Compound, Symmetry, System, Functional, Remark, Result
Mg2Si2As3P, C2, electrons, HSE06+SOC, -, Seebeck coefficient at 900 K (doping 1e+18 per cm³) -530 μV/K; Seebeck coefficient at 900 K (doping 1e+19 per cm³) -336 μV/K; Seebeck coefficient at 900 K (doping 1e+20 per cm³) -177 μV/K
orthorhombic C₂H₆KN₄O₄P, #43, electrons, r²SCAN+SOC, "The electrons are so heavy that they may hop rather than move in bands, which the calculation assumes", Seebeck coefficient at 900 K (doping 1e+18 per cm³) -853 μV/K; Seebeck coefficient at 900 K (doping 1e+19 per cm³) -654 μV/K; Seebeck coefficient at 900 K (doping 1e+20 per cm³) -456 μV/K; Seebeck coefficient at 900 K (doping 1e+21 per cm³) -256 μV/K
tetragonal La₂Bi₂Ti₃O₁₂, #139, holes, HSE06+SOC, -, Seebeck coefficient at 900 K (doping 1e+18 per cm³) 827 μV/K; Seebeck coefficient at 900 K (doping 1e+19 per cm³) 629 μV/K; Seebeck coefficient at 900 K (doping 1e+20 per cm³) 431 μV/K; Seebeck coefficient at 900 K (doping 1e+21 per cm³) 238 μV/K
monoclinic Ag₂HgGeTeS₃, #8, electrons, HSE06+SOC, -, Seebeck coefficient at 900 K (doping 1e+18 per cm³) -372 μV/K; Seebeck coefficient at 900 K (doping 1e+19 per cm³) -214 μV/K; Seebeck coefficient at 900 K (doping 1e+20 per cm³) -90 μV/K
hexagonal GST124, -, electrons, r²SCAN+SOC, "The undoped crystal's own electrons and holes change the coefficient by 10 μV/K or more up to 10¹⁸ per cm³ at 300 K, up to 10¹⁹ at 600 K and up to 10²⁰ at 900 K, and the second set's often at heavier doping and lower temperature too. Those values, of which some even have their sign reversed, hang on the gap, and on giving electrons and holes the same relaxation time. r2SCAN usually makes a gap too narrow. HSE06 gives these bands a gap of 0.21 eV", Seebeck coefficient at 900 K (doping 1e+18 per cm³) 39 μV/K; Seebeck coefficient at 900 K (doping 1e+19 per cm³) -14 μV/K; Seebeck coefficient at 900 K (doping 1e+20 per cm³) -190 μV/K; Seebeck coefficient at 900 K (doping 1e+21 per cm³) -137 μV/K
monoclinic protactinium pentachloride (PaCl₅), #15, holes, HSE06+SOC, -, Seebeck coefficient at 900 K (doping 1e+18 per cm³) 776 μV/K; Seebeck coefficient at 900 K (doping 1e+19 per cm³) 578 μV/K; Seebeck coefficient at 900 K (doping 1e+20 per cm³) 381 μV/K; Seebeck coefficient at 900 K (doping 1e+21 per cm³) 193 μV/K
triclinic potassium tetraamidozincate (K₂Zn(NH₂)₄), #2, electrons, HSE06+SOC, -, Seebeck coefficient at 900 K (doping 1e+18 per cm³) -535 μV/K; Seebeck coefficient at 900 K (doping 1e+19 per cm³) -339 μV/K; Seebeck coefficient at 900 K (doping 1e+20 per cm³) -157 μV/K
rhombohedral Ba₃Al₃P₅, #167, electrons, HSE06, -, Seebeck coefficient at 900 K (doping 1e+18 per cm³) -712 μV/K; Seebeck coefficient at 900 K (doping 1e+19 per cm³) -514 μV/K; Seebeck coefficient at 900 K (doping 1e+20 per cm³) -316 μV/K; Seebeck coefficient at 900 K (doping 1e+21 per cm³) -124 μV/K
orthorhombic Ba₂PtH₆, #64, electrons, r²SCAN+SOC, -, Seebeck coefficient at 900 K (doping 1e+18 per cm³) -703 μV/K; Seebeck coefficient at 900 K (doping 1e+19 per cm³) -505 μV/K; Seebeck coefficient at 900 K (doping 1e+20 per cm³) -310 μV/K; Seebeck coefficient at 900 K (doping 1e+21 per cm³) -139 μV/K
monoclinic GaC₄N₂H₄Cl₃, #15, electrons, r²SCAN+SOC, -, Seebeck coefficient at 900 K (doping 1e+18 per cm³) -760 μV/K; Seebeck coefficient at 900 K (doping 1e+19 per cm³) -562 μV/K; Seebeck coefficient at 900 K (doping 1e+20 per cm³) -363 μV/K; Seebeck coefficient at 900 K (doping 1e+21 per cm³) -160 μV/K
triclinic Ba₃SrMo₄O₁₆, #1, holes, r²SCAN+SOC, "The holes are so heavy that they may hop rather than move in bands, which the calculation assumes", Seebeck coefficient at 900 K (doping 1e+18 per cm³) 849 μV/K; Seebeck coefficient at 900 K (doping 1e+19 per cm³) 651 μV/K; Seebeck coefficient at 900 K (doping 1e+20 per cm³) 452 μV/K; Seebeck coefficient at 900 K (doping 1e+21 per cm³) 254 μV/K
SrHfO3, P4/mbm, electrons, HSE06+SOC, -, Seebeck coefficient at 900 K (doping 1e+18 per cm³) -617 μV/K; Seebeck coefficient at 900 K (doping 1e+19 per cm³) -420 μV/K; Seebeck coefficient at 900 K (doping 1e+20 per cm³) -235 μV/K; Seebeck coefficient at 900 K (doping 1e+21 per cm³) -91 μV/K
sillimanite (Al₂SiO₅), -, holes, r²SCAN+SOC, -, Seebeck coefficient at 900 K (doping 1e+18 per cm³) 846 μV/K; Seebeck coefficient at 900 K (doping 1e+19 per cm³) 648 μV/K; Seebeck coefficient at 900 K (doping 1e+20 per cm³) 449 μV/K; Seebeck coefficient at 900 K (doping 1e+21 per cm³) 252 μV/K
triclinic Lu₄Hf₃O₁₂, #2, electrons, HSE06+SOC, -, Seebeck coefficient at 900 K (doping 1e+18 per cm³) -694 μV/K; Seebeck coefficient at 900 K (doping 1e+19 per cm³) -496 μV/K; Seebeck coefficient at 900 K (doping 1e+20 per cm³) -302 μV/K; Seebeck coefficient at 900 K (doping 1e+21 per cm³) -125 μV/K
orthorhombic Ag₃VS₄, #31, holes, HSE06+SOC, -, Seebeck coefficient at 900 K (doping 1e+18 per cm³) 657 μV/K; Seebeck coefficient at 900 K (doping 1e+19 per cm³) 463 μV/K; Seebeck coefficient at 900 K (doping 1e+20 per cm³) 271 μV/K; Seebeck coefficient at 900 K (doping 1e+21 per cm³) 111 μV/K
tetragonal BaSr₂GaO₄F, #140, holes, HSE06+SOC, -, Seebeck coefficient at 900 K (doping 1e+18 per cm³) 823 μV/K; Seebeck coefficient at 900 K (doping 1e+19 per cm³) 624 μV/K; Seebeck coefficient at 900 K (doping 1e+20 per cm³) 426 μV/K; Seebeck coefficient at 900 K (doping 1e+21 per cm³) 230 μV/K
NaBrO3, P213, electrons, HSE06+SOC, -, Seebeck coefficient at 900 K (doping 1e+18 per cm³) -842 μV/K; Seebeck coefficient at 900 K (doping 1e+19 per cm³) -644 μV/K; Seebeck coefficient at 900 K (doping 1e+20 per cm³) -445 μV/K; Seebeck coefficient at 900 K (doping 1e+21 per cm³) -247 μV/K
monoclinic bismuth disulfide (BiS₂), #12, electrons, HSE06+SOC, -, Seebeck coefficient at 900 K (doping 1e+18 per cm³) -646 μV/K; Seebeck coefficient at 900 K (doping 1e+19 per cm³) -450 μV/K; Seebeck coefficient at 900 K (doping 1e+20 per cm³) -254 μV/K; Seebeck coefficient at 900 K (doping 1e+21 per cm³) -83 μV/K
Ba2BiSbO6, C2/m, holes, HSE06+SOC, -, Seebeck coefficient at 900 K (doping 1e+18 per cm³) 722 μV/K; Seebeck coefficient at 900 K (doping 1e+19 per cm³) 524 μV/K; Seebeck coefficient at 900 K (doping 1e+20 per cm³) 327 μV/K; Seebeck coefficient at 900 K (doping 1e+21 per cm³) 135 μV/K
tetragonal NaCuSe, #129, holes, HSE06+SOC, -, Seebeck coefficient at 900 K (doping 1e+18 per cm³) 715 μV/K; Seebeck coefficient at 900 K (doping 1e+19 per cm³) 523 μV/K; Seebeck coefficient at 900 K (doping 1e+20 per cm³) 330 μV/K; Seebeck coefficient at 900 K (doping 1e+21 per cm³) 156 μV/K
half-Heusler LiZnAs, F-43m, electrons, r²SCAN+SOC, -, Seebeck coefficient at 900 K (doping 1e+18 per cm³) -476 μV/K; Seebeck coefficient at 900 K (doping 1e+19 per cm³) -302 μV/K; Seebeck coefficient at 900 K (doping 1e+20 per cm³) -182 μV/K
monoclinic K₂Cd₂O₃, #14, holes, HSE06+SOC, -, Seebeck coefficient at 900 K (doping 1e+18 per cm³) 769 μV/K; Seebeck coefficient at 900 K (doping 1e+19 per cm³) 571 μV/K; Seebeck coefficient at 900 K (doping 1e+20 per cm³) 374 μV/K; Seebeck coefficient at 900 K (doping 1e+21 per cm³) 189 μV/K
rhombohedral Bi₃ScS₆, #148, holes, HSE06+SOC, -, Seebeck coefficient at 900 K (doping 1e+18 per cm³) 769 μV/K; Seebeck coefficient at 900 K (doping 1e+19 per cm³) 571 μV/K; Seebeck coefficient at 900 K (doping 1e+20 per cm³) 373 μV/K; Seebeck coefficient at 900 K (doping 1e+21 per cm³) 175 μV/K
hexagonal SrYSi₄N₇, #186, electrons, r²SCAN+SOC, -, Seebeck coefficient at 900 K (doping 1e+18 per cm³) -588 μV/K; Seebeck coefficient at 900 K (doping 1e+19 per cm³) -392 μV/K; Seebeck coefficient at 900 K (doping 1e+20 per cm³) -218 μV/K; Seebeck coefficient at 900 K (doping 1e+21 per cm³) -100 μV/K
Tb2O2Te, I4/mmm, holes, r²SCAN+SOC, -, Seebeck coefficient at 900 K (doping 1e+18 per cm³) 743 μV/K; Seebeck coefficient at 900 K (doping 1e+19 per cm³) 546 μV/K; Seebeck coefficient at 900 K (doping 1e+20 per cm³) 348 μV/K; Seebeck coefficient at 900 K (doping 1e+21 per cm³) 156 μV/K
cubic rubidium hexaiodostannate (Rb₂SnI₆), #225, electrons, HSE06+SOC, -, Seebeck coefficient at 900 K (doping 1e+18 per cm³) -252 μV/K; Seebeck coefficient at 900 K (doping 1e+19 per cm³) -265 μV/K; Seebeck coefficient at 900 K (doping 1e+20 per cm³) -114 μV/K
dolomite calcium magnesium carbonate, -, holes, HSE06+SOC, "The holes are so heavy that they may hop rather than move in bands, which the calculation assumes", Seebeck coefficient at 900 K (doping 1e+18 per cm³) 899 μV/K; Seebeck coefficient at 900 K (doping 1e+19 per cm³) 701 μV/K; Seebeck coefficient at 900 K (doping 1e+20 per cm³) 502 μV/K; Seebeck coefficient at 900 K (doping 1e+21 per cm³) 303 μV/K
rhombohedral Li₄Pt₃Si, #155, holes, r²SCAN+SOC, "The undoped crystal's own electrons and holes change the coefficient by 10 μV/K or more up to 10²¹ per cm³ at 300 K, up to 10²¹ at 600 K and up to 10²¹ at 900 K, and the second set's often at heavier doping and lower temperature too. Those values hang on the overlap, and on giving electrons and holes the same relaxation time. HSE06 gives these bands no gap", Seebeck coefficient at 900 K (doping 1e+18 per cm³) 2 μV/K; Seebeck coefficient at 900 K (doping 1e+19 per cm³) 2 μV/K; Seebeck coefficient at 900 K (doping 1e+20 per cm³) 3 μV/K; Seebeck coefficient at 900 K (doping 1e+21 per cm³) 3 μV/K
BaCaSn, Pnma, holes, r²SCAN+SOC, "The undoped crystal's own electrons and holes change the coefficient by 10 μV/K or more up to 10¹⁹ per cm³ at 600 K and up to 10²⁰ at 900 K, and the second set's often at heavier doping and lower temperature too. Those values, of which some even have their sign reversed, hang on the gap, and on giving electrons and holes the same relaxation time. r2SCAN usually makes a gap too narrow. HSE06 gives these bands a gap of 0.57 eV", Seebeck coefficient at 900 K (doping 1e+18 per cm³) -162 μV/K; Seebeck coefficient at 900 K (doping 1e+19 per cm³) 20 μV/K; Seebeck coefficient at 900 K (doping 1e+20 per cm³) 290 μV/K; Seebeck coefficient at 900 K (doping 1e+21 per cm³) 132 μV/K
orthorhombic Li₂CaTa₂O₇, #63, holes, HSE06+SOC, -, Seebeck coefficient at 900 K (doping 1e+18 per cm³) 878 μV/K; Seebeck coefficient at 900 K (doping 1e+19 per cm³) 680 μV/K; Seebeck coefficient at 900 K (doping 1e+20 per cm³) 481 μV/K; Seebeck coefficient at 900 K (doping 1e+21 per cm³) 285 μV/K
triclinic YSc₃(BO₃)₄, #2, electrons, r²SCAN+SOC, -, Seebeck coefficient at 900 K (doping 1e+18 per cm³) -781 μV/K; Seebeck coefficient at 900 K (doping 1e+19 per cm³) -583 μV/K; Seebeck coefficient at 900 K (doping 1e+20 per cm³) -386 μV/K; Seebeck coefficient at 900 K (doping 1e+21 per cm³) -196 μV/K
trigonal CaZn₂N₂, #164, holes, HSE06+SOC, -, Seebeck coefficient at 900 K (doping 1e+18 per cm³) 703 μV/K; Seebeck coefficient at 900 K (doping 1e+19 per cm³) 505 μV/K; Seebeck coefficient at 900 K (doping 1e+20 per cm³) 312 μV/K; Seebeck coefficient at 900 K (doping 1e+21 per cm³) 148 μV/K